r²SCAN+rVV10 predicts that C3H7CdNO6 (#33) has an electron density-of-states effective mass of 13 m_0, an effective density of states at the conduction band edge at 300 K of 1.1e+21 per cm³, an energy offset of the second conduction band from the first of 0.00 eV, a mh of 31 m_0, a valence band DOS mass of 19 m_0 and a VB effective density of states at 300 K of 2.1e+21 per cm³.

GGA-PBEsol gives Y2PtGe (#38) a V/N of 22 Å³ per atom.

r²SCAN predicts that Zr79Nb21 glass (at.%) (remark: a learned potential made the glass; some cells are partly ordered; this method failed its lab check) has a total thermal conductivity (300 K) of 6.04 W m⁻¹ K⁻¹, a ke (T = 300 K) of 5.42 W m⁻¹ K⁻¹ and a phonon contribution to the thermal conductivity at 300 K of 0.62 W m⁻¹ K⁻¹.

r²SCAN gives Y3NbRu4 (#123) an absorption cross section per particle volume (C_abs/V) for a small sphere immersed in water, 400 to 700 nm of 13 μm²/μm³ and an absorption cross section per particle volume (C_abs/V) for a small sphere immersed in water, 700 to 1350 nm of 5.5 μm²/μm³.

r²SCAN predicts that VCr4Ir5 (#123) has a V/N of 14 Å³ per atom.

r²SCAN predicts that YAu2Ga2 (#129) has a spectral width of the indefinite-permittivity range of 0.00 eV and a mean interband ε″ (800–2500 nm) of 27.

r²SCAN predicts that plutonium(III) oxybromide (#129) has a theoretical minimum direct band gap of 0.52 eV.

RPBE gives ScNi4Be8 (#139) (compare: mixture) an Eg (RPBE) of 0.00 eV.